DFT results

When unstrained Na (Im-3m) is measured, the resistivity is 4.3 μΩ cm (273 K). Within PBEsol, Na (space group Im-3m, #229) ([110], [001] shear strain component = +3.38%) is found to have a resistivity ρ at 300 K of 4 μΩ cm.